{"compound": "orthorhombic CaZrO3", "method": "rVV10", "cell volume V [Å³]": 264.2, "number of formula units Z": 4}
{"compound": "zinc-blende GaN", "space_group": "F-43m", "method": "SevenNet-0+D3(BJ) (machine-learned potential)", "volume of the unit cell (Z = 4) [Å³]": 92.15, "volume per atom [Å³]": 11.52}
{"compound": "Pd4Au3Ag2In3", "space_group": "Imm2", "method": "DFT-PBE", "conventional cell volume (Z = 2) [Å³]": 424.8, "volume per atom [Å³]": 17.70}
{"compound": "tetragonal LaOCl", "method": "revPBE+D3", "conventional cell volume [Å³]": 115.7, "number of formula units Z": 2}
{"compound": "Li16Ni4CrO4(PO4)7", "space_group": "P1", "method": "r2SCAN+U", "conventional cell volume (60 atoms) [Å³]": 647.4, "volume per atom [Å³]": 10.79}
{"compound": "FePTe", "space_group": "P21/c", "method": "DFT-r2SCAN", "unit cell volume (Z = 4) [Å³]": 198.9}
{"compound": "InGaSb2", "space_group": "Pmn21", "method": "MACE-MPA-0 (machine-learned potential)", "cell volume V [Å³]": 262.4, "number of formula units Z": 2}
{"compound": "SrLiAs", "space_group": "P63/mmc", "method": "PBEsol+D3(BJ)", "unit cell volume (6 atoms) [Å³]": 131.7, "volume per atom [Å³]": 21.95}
{"compound": "MgZr2Ta3C6", "space_group": "P-3m1", "method": "DFT-r2SCAN", "unit cell volume [Å³]": 142.3, "number of atoms in the cell": 12}
{"compound": "HgCd2I6", "space_group": "Cc", "method": "DFT-PBE", "cell volume V [Å³]": 2431, "number of formula units Z": 4, "volume per atom [Å³]": 67.52}
{"compound": "Si8C7Ge", "space_group": "Pm", "method": "DFT-r2SCAN", "cell volume (Z = 1) [Å³]": 182.0, "volume per atom [Å³]": 11.38}
{"compound": "SnSi2Ge3C2", "space_group": "Pmm2", "method": "GFN1-xTB (tight binding)", "cell volume [Å³]": 125.9, "number of atoms in the cell": 8}
{"compound": "CuGa3O6", "space_group": "P-1", "method": "DFT-r2SCAN", "cell volume [Å³]": 208.6, "number of formula units Z": 2}
{"compound": "Ca6TiO8", "space_group": "Fm-3m", "method": "DFT-PBEsol", "unit cell volume [Å³]": 820.6, "number of formula units Z": 4}
{"compound": "LiIn2PSe2", "space_group": "I-4m2", "method": "DFT-HSE06", "volume of the conventional unit cell (12 atoms) [Å³]": 312.4, "volume per atom [Å³]": 26.03}
{"compound": "Ni6SbS2", "space_group": "I4mm", "method": "MACE-MPA-0 (machine-learned potential)", "unit-cell volume [Å³]": 240.9, "number of atoms in the cell": 18}
{"compound": "MgPdAl", "space_group": "Pnma", "method": "DFT-r2SCAN", "conventional cell volume [Å³]": 199.4, "number of formula units Z": 4}
{"compound": "Mo3VS8", "space_group": "Pmm2", "method": "PBE+D3(BJ)", "volume of the conventional unit cell [Å³]": 203.6, "number of atoms in the cell": 12, "volume per atom [Å³]": 16.97}
{"compound": "Al3GaSe6", "space_group": "Cm", "method": "DFT-PBEsol", "cell volume [Å³]": 545.4, "number of formula units Z": 2}
{"compound": "Zr2Ta2CN", "space_group": "P2/m", "method": "DFT-HSE06", "unit cell volume [Å³]": 89.41, "number of formula units Z": 1}
{"compound": "RuCo2", "space_group": "Immm", "method": "DFT-PBEsol", "unit cell volume [Å³]": 66.59, "number of formula units Z": 2}
{"compound": "pyrite-type SnO2", "space_group": "Pa-3", "method": "PBE+D3", "conventional cell volume (12 atoms) [Å³]": 140.2}
{"compound": "LiZnGeO2(BO3)", "space_group": "Pbam", "method": "DFT-r2SCAN", "unit-cell volume (Z = 4) [Å³]": 322.2}
{"compound": "Al2TaNbO8", "space_group": "P2", "method": "MACE-MPA-0+D3(BJ) (machine-learned potential)", "conventional cell volume [Å³]": 122.6, "number of formula units Z": 1}